Task: estimate the Ziman's formula (on r2SCAN's electron-phonon coupling, with PBEsol's spin-orbit correction) result for TiWC2 (P63/mmc, hexagonal) (spin-orbit: if heavy).
Answer: (1/ρ)(dρ/dT) of the phonon-limited resistivity at 300 K in r2SCAN with any SOC correction 0.488 % per K

Q: What does Ziman's formula (on r2SCAN's electron-phonon coupling, with PBEsol's spin-orbit correction) give for PtCu7 (Fm-3m)?
A: The (1/ρ)(dρ/dT) of the phonon-limited resistivity at 300 K in r2SCAN with any SOC correction is 0.362 % per K.